Simulation summary

At the r2SCAN level, LaMg2AuGa(101) in I4mm (outermost layer La, subsurface Mg) shows a work function of 2.58 eV.

At the PBEsol level, Fe3Pt2(001) in I4/mmm (9.2 Å thick layer) shows a work function of 4.61 eV.

According to r²SCAN+rVV10, YZrSn(001) in I4/mmm has a work function of 2.85 eV.

At the HSE06 level, the (110) surface of Nb2Mo2CN3 in P2/m (12.7 Å film) shows a work function of 3.62 eV.